Calculated properties

At the DFT (r2SCAN) level, NbAlB4 [Immm] shows a wavelength (dip in reflectance) of 400 nm and a reflectance (dip in reflectance) of 40 %.

At the DFT (r2SCAN) level, Bi2Mo3O12 [C2/c] shows a bulk over shear modulus of 1.79, a longitudinal sound speed of 3.69 km/s, a transverse sound speed of 2.09 km/s, a mean sound speed of 2.32 km/s, a Debye temperature of 284 K and a minimum lattice thermal conductivity of 0.74 W/(m K).

According to r²SCAN+rVV10, Cs2TaI6 [Fm-3m] has an energy above hull of 0.0 meV/atom, a cohesive energy of 3.20 eV/atom, a density of 5.31 g/cm³ and a formation energy with spin-orbit coupling of -1.120 eV/atom.

According to hybrid DFT (HSE06), La4Ga6O15 [Ima2] has a calculated band gap of 4.73 eV.

According to r²SCAN+rVV10, RbPb2YCl8 [P2/m] has a formation energy of -1.97 eV/atom.

At the r²SCAN + spin-orbit coupling level, holes in MgGeSb2 [I-42d] (remark: The undoped crystal's own electrons and holes change the coefficient by 10 μV/K or more up to 10¹⁸ per cm³ at 600 K and up to 10¹⁹ at 900 K, and the second set's often at heavier doping and lower temperature too. Those values hang on the gap, and on giving electrons and holes the same relaxation time. r2SCAN usually makes a gap too narrow. HSE06 gives these bands a gap of 0.87 eV) shows a Seebeck coefficient at 300 K (doping 1e+18 per cm³) of 326 μV/K, a Seebeck coefficient at 300 K (doping 1e+19 per cm³) of 170 μV/K, a Seebeck coefficient at 300 K (doping 1e+20 per cm³) of 85 μV/K and a Seebeck coefficient at 300 K (doping 1e+21 per cm³) of 26 μV/K.

According to DFT (r2SCAN), Ca2PbO4 [Pbam] has a formation energy of -2.36 eV/atom.

According to DFT (r2SCAN), Ca2PoF2 [I4/mmm] has a mean Bader charge (Ca) of 1.58 e, a mean Bader charge (Po) of -1.42 e and a mean Bader charge (F) of -0.88 e.

At the BLYP level, AuFeClBr3 [P1] (remark: doubtful: it includes the strain energy of another functional's geometry) shows a formation energy of -0.59 eV/atom.

At the HSE06 + spin-orbit coupling level, n-type conduction in B2 ZrRu shows a Seebeck coefficient at 900 K (doping 1e+18 per cm³) of 12 μV/K, a Seebeck coefficient at 900 K (doping 1e+19 per cm³) of 12 μV/K, a Seebeck coefficient at 900 K (doping 1e+20 per cm³) of 11 μV/K and a Seebeck coefficient at 900 K (doping 1e+21 per cm³) of 10 μV/K.

According to DFT (r2SCAN), Ca5GeP2 [Cmcm] has a magnetic moment of 0.00 μB/atom.

According to hybrid DFT (HSE06), the (001) face of In2Se [Cmcm] (6.0-Å-thick slab) has a density of states within about 0.2 eV of the Fermi level of 0.302 states/eV per atom.

At the r²SCAN+rVV10 level, K3WS4 [Pnma] shows a nearest neighbours (W–S) of 2.23 Å and a nearest neighbours (K–S) of 3.09 Å.

According to DFT (r2SCAN), RuB [Immm] has an interband ε2 (3 eV) of 11 and an interband ε2 (5 eV) of 13.

According to r²SCAN+rVV10, RbUI6 [C2/m] has a distance to the next valence band of its spin of 0.34 eV.

According to DFT (r2SCAN), Sc3InS [Pm-3m] has a shear modulus of 51.8 GPa, a Young's modulus of 128 GPa, a Poisson ratio of 0.24, a density of 4.22 g/cm³, a hydrostatic bulk modulus of 81.4 GPa and a universal anisotropy index of 1.3.

At the hybrid DFT (HSE06) level, Hf2BTe [R-3m] (remark: without LO-TO splitting) shows a highest zone-center phonon of 543 cm-1.

At the DFT (r2SCAN) level, MgAgZn2Te4 [Ama2] shows a density of states within about 0.4 eV of the Fermi level of 0.393 states/eV per atom, a shear modulus (Hill average) of 12.51 GPa, a Young's modulus (Hill average) of 34.31 GPa, a Poisson's ratio (Hill average) of 0.372, a longitudinal speed of sound in a polycrystal of 3.410 km/s and a transverse speed of sound in a polycrystal of 1.541 km/s.

At the hybrid DFT (HSE06) level, Ba6N3H2Cl [P-3m1] shows a calculated band gap of 1.94 eV.

According to HSEsol, ordered Hf0.125Ti0.875O2 [P1] has a calculated smallest direct gap of 3.859 eV.

At the r²SCAN+rVV10 level, Ga2Te5 [C2/m] (300 K) shows a lattice thermal conductivity (a) of 0.80 W/(m K), a lattice thermal conductivity (b) of 5.8 W/(m K) and a lattice thermal conductivity (c) of 1.1 W/(m K).

According to rVV10, SnZr2S2Se4 [C2] has a lowest optical phonon at the zone centre (negative if imaginary) of 34.38 cm⁻¹.

At the DFT (r2SCAN) level, MgIn2Ge [P4/mmm] shows an interband ε2 (3 eV) of 9.3 and an interband ε2 (5 eV) of 2.0.

At the r²SCAN+rVV10 level, Ca2Sc2Sb2P [I4/mmm] shows a unscreened plasma energy of free electrons of 2.25 eV, a least unscreened plasma energy over polarisations of 1.01 eV, a lowest plasmon of 14.36 eV, a sunlight absorbed by an opaque piece of 63 %, a daylight through a 10 nm film of 39 % and a width of hyperbolic range of 0.18 eV.

At the DFT (r2SCAN) level, CaAg2 [P6/mmm] shows a daylight through a 10 nm film of 34 %, a width of hyperbolic range of 0.27 eV and a mean interband ε2 from 800 to 2500 nm of 13.

At the DFT (r2SCAN) level, Ca4LaAg5 [P4/mmm] shows an electrons per atom (filled shells, La 5d) of 2.5, a band centre from the Fermi level (filled shells, La 5d) of -1.70 eV, an electrons per atom (filled shells, La 4f) of 0.1, a band centre from the Fermi level (filled shells, La 4f) of -1.58 eV, an electrons per atom (filled shells, Ag 4d) of 9.9 and a band centre from the Fermi level (filled shells, Ag 4d) of -5.05 eV.

At the r²SCAN with HSE06 band edges level, lithium at the cadmium position in CdGa4As4S [R3m] (at the defect's most favorable μ limit) shows a formation energy with Fermi level at valence band top (charge 0) of 0.76 eV and a formation energy with Fermi level at valence band top (charge -1) of 0.79 eV.

At the r²SCAN+rVV10 level, GdSbSe [P4/nmm] shows a magnetic moment of 0.00 μB/atom.

According to DFT (r2SCAN), the (116) face of CuGa2AsS2 [I-4m2] has a surface energy of 0.54 J/m2.

According to DFT (r2SCAN), Nb3SiS6 [P6_322] has an absorption of a small sphere in water (400 to 700 nm) of 10 μm²/μm³ and an absorption of a small sphere in water (700 to 1350 nm) of 2.0 μm²/μm³.

According to DFT (r2SCAN), KNpF4 [Cmmm] has an electron density of states mass of 11 m_e, an effective density of conduction states at 300 K of 8.5e+20 per cm³, a distance to the next conduction band of its spin of 0.01 eV, a hole density of states mass of 50 m_e, an effective density of valence states at 300 K of 8.8e+21 per cm³ and a distance to the next valence band of its spin of 0.00 eV.

According to r²SCAN+rVV10, melt-quenched amorphous InGeSe (atomic ratio In:Ge:Se = 16:46:38) (remark: a learned potential made the glass) has a density of 5.301 g/cm³, a Young's modulus of 45.495 GPa, a mean coordination of 3.427, a mean bond length of 2.572 Å and a formation energy of -0.165 eV/atom.